Simulation summary

r2SCAN run on Nb3Se2 (space group I4/mmm) finished: cell volume V (Z = 2) = 202.9 Å³
PBE run on BaPtSi (space group P-6m2) finished: cell volume V = 77.52 Å³, number of atoms in the cell = 3
PBE run on ZrTi3NbN5 (space group I4mm) finished: cell volume V = 208.3 Å³, number of atoms in the cell = 20
PBE run on K4Ag2SbBi (space group Amm2) finished: cell volume V (Z = 2) = 575.7 Å³, volume per atom = 35.98 Å³
r2SCAN run on Ti2TaVN2 (space group P4mm) finished: cell volume V = 71.63 Å³, number of formula units Z = 1
vdW-DF-cx run on YbB6 (space group Pm-3m) finished: cell volume V (Z = 1) = 69.44 Å³
MS1 run on fluorite-type PtAl2 finished: cell volume V (Z = 4) = 205.9 Å³
PBEsol run on GeSnSiN4 (space group I212121) finished: cell volume V (Z = 4) = 329.8 Å³
r2SCAN+U run on EuMn7O12 (space group Im-3) finished: cell volume V (40 atoms) = 412.4 Å³
r2SCAN run on BaNa4Y4 (space group I4/mmm) finished: cell volume V (18 atoms) = 655.0 Å³
PBEsol run on ZnLa2O4 (space group I4/mmm) finished: cell volume V = 190.1 Å³, number of formula units Z = 2, volume per atom = 13.58 Å³
PBE run on Li2ScSbS4 (space group C2/m) finished: cell volume V = 310.2 Å³, number of atoms in the cell = 16, volume per atom = 19.39 Å³
r2SCAN-L run on AlBNP (space group P3m1) finished: cell volume V (4 atoms) = 45.74 Å³
SCAN run on Hf2Ru (space group I4/mmm) finished: cell volume V (6 atoms) = 107.4 Å³, volume per atom = 17.89 Å³
PET-OMAD-S (machine-learned potential) run on Au2AgIn2Sn (space group P-4m2) finished: cell volume V = 135.5 Å³, number of formula units Z = 1
PET-OMat-S (machine-learned potential) run on YNiIn (space group P-62m) finished: cell volume V = 182.4 Å³, number of formula units Z = 3
MACE-MPA-0+D3(BJ) (machine-learned potential) run on Pt3Sn2SeS9 (space group Cm) finished: cell volume V (30 atoms) = 611.5 Å³
HSE06 run on B19 TiAu (space group Pmma) finished: cell volume V (4 atoms) = 67.68 Å³
r2SCAN run on Na2Rh (space group Fm-3m) finished: cell volume V = 329.4 Å³, number of atoms in the cell = 12, volume per atom = 27.45 Å³
PBEsol run on Fe4CoPd2Ni (space group P4mm) finished: cell volume V (Z = 1) = 96.46 Å³, volume per atom = 12.06 Å³
r2SCAN run on V9Mo2 (space group C2/m) finished: cell volume V = 300.3 Å³, number of atoms in the cell = 22
r2SCAN run on Mn2FeGeC (space group C2/m) finished: cell volume V (Z = 2) = 122.6 Å³
r2SCAN run on Pt3Bi2Se2 (space group C2/m) finished: cell volume V (Z = 4) = 646.8 Å³
r2SCAN+rVV10 run on HfZn (space group P4/nmm) finished: cell volume V (4 atoms) = 71.18 Å³